Simulation summary

## In$_{4}$Al$_{2}$P$_{5}$Sb [Pm]
PBE+D3 results
conventional cell volume (12 atoms): 305.2 Å³
volume per atom: 25.43 Å³

## TiNi$_{6}$Si [Fm$\bar{3}$m]
r²SCAN results
unit cell volume (Z = 4): 347.8 Å³

## Zn5S2Se2Te [I-4m2]
Stillinger-Weber (force field) results
unit-cell volume (20 atoms): 457.3 Å³
volume per atom: 22.86 Å³

## KCr$_{2}$F$_{6}$ [F222]
r2SCAN+U results
conventional cell volume (72 atoms): 1231 Å³

## Cu4BN2Cl [P4/mmm]
SCAN results
unit cell volume: 97.13 Å³
number of formula units Z: 1
volume per atom: 12.14 Å³

## chalcopyrite CuBSe2 [I-42d]
r²SCAN results
cell volume V: 270.9 Å³
number of atoms in the cell: 16

## Pb$_{2}$ZrNbO$_{6}$ [P4/mmm]
PBEsol results
unit cell volume (10 atoms): 136.9 Å³

## colquiriite LiCAF
r2SCAN+rVV10 results
volume of the conventional unit cell (18 atoms): 205.2 Å³

## Zn$_{4}$Se$_{3}$Te [I$\bar{4}$2m]
r2SCAN-L results
volume of the unit cell: 388.7 Å³
number of atoms in the cell: 16

## CsEuZnO$_{3}$ [Cmcm]
r²SCAN results
volume of the unit cell: 450.7 Å³
number of atoms in the cell: 24

## ordered Cd0.25Hg0.75Se0.25S0.25Te0.5 [Cm, No. 8]
PBE results
volume of the unit cell (16 atoms): 520.8 Å³
volume per atom: 32.55 Å³

## In4AlGa3As4Sb4 [R3m]
PET-MAD-S 1.6 (machine-learned potential) results
unit-cell volume (hexagonal axes): 1378 Å³
number of formula units Z: 3
volume per atom: 28.71 Å³

## PbSi9C2 [P3m1]
rev-vdW-DF2 results
unit cell volume (Z = 1): 231.4 Å³

## MnSb$_{2}$Se$_{5}$ [Cc]
r2SCAN+rVV10 results
unit cell volume: 857.0 Å³
number of formula units Z: 4

## MgHg$_{3}$Te$_{4}$ [P$\bar{4}$3m]
PET-OMAD-S (machine-learned potential) results
unit cell volume: 274.3 Å³
number of formula units Z: 1

## InAlN$_{2}$ [P$\bar{4}$m2]
PET-OMat-S (machine-learned potential) results
volume of the conventional unit cell: 52.47 Å³
number of atoms in the cell: 4
volume per atom: 13.12 Å³

## TaW4Mo [Cmm2]
EAM (force field) results
unit cell volume: 193.4 Å³
number of formula units Z: 2

## Bi4As2S3 [C2/m]
r2SCAN+rVV10 results
volume of the conventional unit cell: 2935 Å³
number of formula units Z: 12

## CoAl$_{2}$ [P$\bar{6}$2m]
PBEsol results
volume of the conventional unit cell: 115.0 Å³
number of formula units Z: 3
volume per atom: 12.77 Å³

## pyrite FeS2 [Pa-3]
vdW-DF2 results
volume of the unit cell: 177.5 Å³
number of formula units Z: 4
volume per atom: 14.79 Å³

## Cd$_{3}$ZnS$_{4}$ [P$\bar{4}$3m]
r2SCAN+rVV10 results
conventional cell volume: 187.8 Å³
number of formula units Z: 1

## InAlO3 [R3m]
r²SCAN results
unit cell volume (hexagonal axes): 163.4 Å³
number of atoms in the cell: 15

## Lu$_{2}$OsAg [Fm$\bar{3}$m]
r²SCAN results
unit cell volume (Z = 4): 316.3 Å³

## K2Na2Ca3H10 [I4/mmm]
r²SCAN results
conventional cell volume (Z = 2): 576.6 Å³

## Pb$_{2}$SeTe [R3m]
HSE06 results
cell volume (hexagonal axes): 1014 Å³
number of atoms in the cell: 24

## CdGe3Zn2O6 [Cmm2]
rev-vdW-DF2 results
volume of the unit cell: 361.1 Å³
number of atoms in the cell: 24

## KLi2Sb [R-3m]
MACE-MPA-0+D3(BJ) (machine-learned potential) results
cell volume V (hexagonal axes): 314.4 Å³
number of atoms in the cell: 12

## NaNbO2 [P63/mmc]
PET-OMat-S (machine-learned potential) results
cell volume (8 atoms): 91.81 Å³

## double perovskite strontium aluminum tantalate [Fm$\bar{3}$m]
r²SCAN results
unit cell volume (40 atoms): 472.0 Å³

## Sn$_{2}$TiS$_{4}$TeSe [Cm]
rVV10 results
conventional cell volume (Z = 2): 454.1 Å³

## Pu2Cu7 [R-3m]
r²SCAN results
cell volume V (hexagonal axes, 54 atoms): 831.6 Å³

## Li$_{6}$NBr$_{3}$ [Fm$\bar{3}$m]
PBEsol results
volume of the conventional unit cell (Z = 4): 700.4 Å³
volume per atom: 17.51 Å³